First-principles data

Formula & Space group & Case & Functional & Remark & Result \\
\hline
chalcopyrite cadmium silicon diarsenide & - & temperature: 300, mass of: Cd, mass: 24.3 & Boltzmann equation in r2SCAN, with Cd's mass set to 24.3 & - & average lattice thermal conductivity at 300 K (BTE, r2SCAN) with the atomic mass of one element changed 16.71 W/m·K; lattice thermal conductivity along the most conductive direction at 300 K (BTE, r2SCAN, atomic mass of one element changed) 17.44 W/m·K; lattice thermal conductivity along the least conductive direction at 300 K (BTE, r2SCAN, one element's atomic mass modified) 15.26 W/m·K; r2SCAN-BTE phonon thermal conductivity anisotropy factor (highest/lowest direction) at 300 K after changing the atomic mass of one element 1.14; isotopically pure average lattice thermal conductivity at 300 K (r2SCAN, BTE, one element's mass changed) 16.81 W/m·K; average phonon linewidth-to-frequency ratio at 300 K from the r2SCAN Boltzmann transport equation with the mass of one element modified 0.67 % \\
Ba2 Cr1 O6 Os1 & Fm-3m & temperature: 300, mass of: Ba, mass: 40.0 & Boltzmann equation in r2SCAN, with Ba's mass set to 40 & without scattering by spins & average lattice thermal conductivity at 300 K (BTE, r2SCAN) with the atomic mass of one element changed 11.49 W/m·K; lattice thermal conductivity along the most conductive direction at 300 K (BTE, r2SCAN, atomic mass of one element changed) 11.49 W/m·K; lattice thermal conductivity along the least conductive direction at 300 K (BTE, r2SCAN, one element's atomic mass modified) 11.49 W/m·K; r2SCAN-BTE phonon thermal conductivity anisotropy factor (highest/lowest direction) at 300 K after changing the atomic mass of one element 1.00; isotopically pure average lattice thermal conductivity at 300 K (r2SCAN, BTE, one element's mass changed) 11.60 W/m·K; BTE-calculated LTC along the a axis at 300 K using r2SCAN with one element assigned a different mass 11.49 W/m·K \\
pyrochlore praseodymium stannate & - & temperature: 300, mass of: Sn, mass: 195.1 & Boltzmann equation in r2SCAN+rVV10, with Sn's mass set to 195.1 & - & average lattice thermal conductivity at 300 K (BTE, r2SCAN) with the atomic mass of one element changed 7.43 W/m·K; lattice thermal conductivity along the most conductive direction at 300 K (BTE, r2SCAN, atomic mass of one element changed) 7.43 W/m·K; lattice thermal conductivity along the least conductive direction at 300 K (BTE, r2SCAN, one element's atomic mass modified) 7.43 W/m·K; r2SCAN-BTE phonon thermal conductivity anisotropy factor (highest/lowest direction) at 300 K after changing the atomic mass of one element 1.00; isotopically pure average lattice thermal conductivity at 300 K (r2SCAN, BTE, one element's mass changed) 7.49 W/m·K; average phonon linewidth-to-frequency ratio at 300 K from the r2SCAN Boltzmann transport equation with the mass of one element modified 2.40 % \\
2H-CuAlO2 & P63/mmc & temperature: 300, mass of: Cu, mass: 107.9 & Boltzmann equation in r2SCAN, with Cu's mass set to 107.9 & - & average lattice thermal conductivity at 300 K (BTE, r2SCAN) with the atomic mass of one element changed 59.74 W/m·K; lattice thermal conductivity along the most conductive direction at 300 K (BTE, r2SCAN, atomic mass of one element changed) 69.29 W/m·K; lattice thermal conductivity along the least conductive direction at 300 K (BTE, r2SCAN, one element's atomic mass modified) 54.96 W/m·K; r2SCAN-BTE phonon thermal conductivity anisotropy factor (highest/lowest direction) at 300 K after changing the atomic mass of one element 1.26; isotopically pure average lattice thermal conductivity at 300 K (r2SCAN, BTE, one element's mass changed) 60.89 W/m·K; average phonon linewidth-to-frequency ratio at 300 K from the r2SCAN Boltzmann transport equation with the mass of one element modified 1.43 % \\
As3 In4 Sb1 & P-43m & temperature: 300, mass of: Sb, mass: 74.9 & Boltzmann equation in r2SCAN+rVV10, with Sb's mass set to 74.9 & without scattering by electrons & average lattice thermal conductivity at 300 K (BTE, r2SCAN) with the atomic mass of one element changed 17.38 W/m·K; lattice thermal conductivity along the most conductive direction at 300 K (BTE, r2SCAN, atomic mass of one element changed) 17.38 W/m·K; lattice thermal conductivity along the least conductive direction at 300 K (BTE, r2SCAN, one element's atomic mass modified) 17.38 W/m·K; r2SCAN-BTE phonon thermal conductivity anisotropy factor (highest/lowest direction) at 300 K after changing the atomic mass of one element 1.00; isotopically pure average lattice thermal conductivity at 300 K (r2SCAN, BTE, one element's mass changed) 17.42 W/m·K; BTE-calculated LTC along the a axis at 300 K using r2SCAN with one element assigned a different mass 17.38 W/m·K \\
TiMoN2 & P63/mmc & temperature: 300, mass of: N, mass: 48.0 & Boltzmann equation in r2SCAN, with N's mass set to 48 & without scattering by electrons; metallic, and in good metals electrons carry most of the heat; the lattice part leaves out scattering by electrons, so may be too high & average lattice thermal conductivity at 300 K (BTE, r2SCAN) with the atomic mass of one element changed 50.46 W/m·K; lattice thermal conductivity along the most conductive direction at 300 K (BTE, r2SCAN, atomic mass of one element changed) 61.34 W/m·K; lattice thermal conductivity along the least conductive direction at 300 K (BTE, r2SCAN, one element's atomic mass modified) 28.69 W/m·K; r2SCAN-BTE phonon thermal conductivity anisotropy factor (highest/lowest direction) at 300 K after changing the atomic mass of one element 2.14; isotopically pure average lattice thermal conductivity at 300 K (r2SCAN, BTE, one element's mass changed) 64.83 W/m·K; BTE-calculated LTC along the a axis at 300 K using r2SCAN with one element assigned a different mass 61.34 W/m·K \\
spinel cadmium aluminum sulfide & - & temperature: 300, mass of: Cd, mass: 24.3 & Boltzmann equation in r2SCAN, with Cd's mass set to 24.3 & - & average lattice thermal conductivity at 300 K (BTE, r2SCAN) with the atomic mass of one element changed 9.15 W/m·K; lattice thermal conductivity along the most conductive direction at 300 K (BTE, r2SCAN, atomic mass of one element changed) 9.15 W/m·K; lattice thermal conductivity along the least conductive direction at 300 K (BTE, r2SCAN, one element's atomic mass modified) 9.15 W/m·K; r2SCAN-BTE phonon thermal conductivity anisotropy factor (highest/lowest direction) at 300 K after changing the atomic mass of one element 1.00; isotopically pure average lattice thermal conductivity at 300 K (r2SCAN, BTE, one element's mass changed) 9.19 W/m·K; average phonon linewidth-to-frequency ratio at 300 K from the r2SCAN Boltzmann transport equation with the mass of one element modified 1.60 % \\
Al6 O12 Te1 & R-3 & temperature: 300, mass of: Te, mass: 54.0 & Boltzmann equation in r2SCAN, with Te's mass set to 54 & - & average lattice thermal conductivity at 300 K (BTE, r2SCAN) with the atomic mass of one element changed 26.52 W/m·K; lattice thermal conductivity along the most conductive direction at 300 K (BTE, r2SCAN, atomic mass of one element changed) 28.90 W/m·K; lattice thermal conductivity along the least conductive direction at 300 K (BTE, r2SCAN, one element's atomic mass modified) 25.33 W/m·K; r2SCAN-BTE phonon thermal conductivity anisotropy factor (highest/lowest direction) at 300 K after changing the atomic mass of one element 1.14; isotopically pure average lattice thermal conductivity at 300 K (r2SCAN, BTE, one element's mass changed) 26.61 W/m·K; average phonon linewidth-to-frequency ratio at 300 K from the r2SCAN Boltzmann transport equation with the mass of one element modified 0.66 % \\